First-principles data

tetragonal dizirconium silicide in I4/mcm was studied in DFT (r2SCAN), where its unit cell volume equals 232.8 Å³ and its number of atoms in the cell equals 12. tetragonal BrHfI5Rb2 in I4mm was studied in r2SCAN+SOC, where its unit-cell volume (18 atoms) equals 769.0 Å³. monoclinic molybdenum ferrite in Cm was studied in DFT (r2SCAN), where its unit cell volume (28 atoms) equals 308.0 Å³ and its volume per atom equals 11.00 Å³. CrCdSTe in P3m1 was studied in DFT (PBEsol), where its unit-cell volume equals 84.32 Å³, its number of formula units Z equals 1 and its volume per atom equals 21.08 Å³. rhombohedral Al5As4B2Sb3 in R3m was studied in DFT (LDA), where its unit cell volume (hexagonal axes) equals 923.2 Å³ and its number of atoms in the cell equals 42. triclinic Fe4Li8O11 in P1 was studied in DFT (r2SCAN), where its unit cell volume equals 208.8 Å³ and its number of formula units Z equals 1. Within DFT (PBE), trigonal Mn2O6ScY in P-3m1 is found to have a conventional cell volume of 120.6 Å³ and a number of atoms in the cell of 10. C7H16N2O4 in P21 was studied in r2SCAN+rVV10, where its unit cell volume equals 449.5 Å³ and its number of atoms in the cell equals 58. Within r2SCAN-L, 1T-titanium disulphide in P-3m1 is found to have a unit cell volume of 60.12 Å³ and a number of formula units Z of 1. triclinic CsF6PuSn in P1 was studied in DFT (r2SCAN), where its unit cell volume (9 atoms) equals 181.4 Å³ and its volume per atom equals 20.16 Å³. Within DFT (r2SCAN), SrO2 in C2/c is found to have a unit cell volume (Z = 4) of 181.2 Å³. Within r2SCAN+rVV10, Bi2Sn2Se5 in P21/m is found to have a unit-cell volume (18 atoms) of 504.5 Å³. Within SOGGA, Zr2TiN3 in Immm is found to have a cell volume (12 atoms) of 131.7 Å³ and a volume per atom of 10.97 Å³. Within DFT (r2SCAN), cubic AgPb3 in Fm-3m is found to have a unit cell volume of 445.3 Å³ and a number of atoms in the cell of 16. tetragonal As2EuIO4 in P4/mmm was studied in DFT (PBEsol), where its volume of the conventional unit cell equals 125.0 Å³, its number of atoms in the cell equals 8 and its volume per atom equals 15.63 Å³. Within r2SCAN+rVV10, CsLiNb2O6 in P-3 is found to have a cell volume of 166.7 Å³ and a number of formula units Z of 1. VRh3 in Pm-3m was studied in OFR2, where its unit-cell volume (4 atoms) equals 53.24 Å³. Within DFT (r2SCAN), monoclinic CdS3Zn2 in Cc is found to have a volume of the unit cell of 512.0 Å³, a number of formula units Z of 4 and a volume per atom of 21.33 Å³. Ni4Pd4Te in I4/mmm was studied in DFT (r2SCAN), where its cell volume V equals 250.7 Å³ and its number of formula units Z equals 2. monoclinic MoN5Ti3 in C2/m was studied in DFT (r2SCAN), where its unit cell volume equals 1101 Å³ and its number of atoms in the cell equals 108. Within r2SCAN+D3(BJ), hexagonal S2Se2TiW in P-6m2 is found to have a unit cell volume (6 atoms) of 118.6 Å³. Within DFT (r2SCAN), tetragonal Cr4VW3 in P4/mmm is found to have a unit-cell volume of 106.5 Å³, a number of formula units Z of 1 and a volume per atom of 13.31 Å³. rhombohedral BaI6SrTl2 in R3 was studied in DFT (PBEsol), where its volume of the conventional unit cell (hexagonal axes) equals 1425 Å³ and its number of atoms in the cell equals 30. rhombohedral Co3NiSi4 in R3 was studied in DFT (PBE), where its cell volume V (hexagonal axes) equals 263.7 Å³ and its number of formula units Z equals 3.